Calculated properties

rev-vdW-DF2 gives beta-TiCl3 in P63/mcm a unit-cell volume of 189.0 Å³ and a number of formula units Z of 2.
RPBE+D3 gives In2O3 in R-3 a unit-cell volume (hexagonal axes, Z = 6) of 422.1 Å³.
HSE06+D3 gives LuOCl in P4/nmm a unit-cell volume of 93.42 Å³ and a number of atoms in the cell of 6.
DFT (PBE) gives MnSnO3 in R3c (remark: not the ground state) a conventional cell volume (hexagonal axes) of 366.8 Å³ and a number of atoms in the cell of 30.
r²SCAN+rVV10 predicts that P4SeS in P-1 has a cell volume V of 276.7 Å³ and a number of atoms in the cell of 12.
r2SCAN meta-GGA predicts that PbSi in F-43m has a unit-cell volume (8 atoms) of 239.4 Å³.
r²SCAN+rVV10 gives Mg3ZnTe4 in I-42m a cell volume (16 atoms) of 512.5 Å³.
r2SCAN meta-GGA gives Ra2ScNbO6 in R-3m a cell volume (hexagonal axes, 60 atoms) of 922.8 Å³.
HSE06 hybrid DFT gives Mg2HgCdSe4 in P3m1 a unit cell volume of 222.3 Å³, a number of atoms in the cell of 8 and a volume per atom of 27.78 Å³.
DFT-LDA predicts that TlAlF4 in I4/mcm has a cell volume V of 309.4 Å³, a number of formula units Z of 4 and a volume per atom of 12.89 Å³.
r2SCAN meta-GGA gives SrNiSn3 in Fmm2 a unit cell volume (20 atoms) of 490.8 Å³.
MACE-MPA-0 (machine-learned potential) gives VWN2 in Imm2 a unit-cell volume (Z = 2) of 75.16 Å³.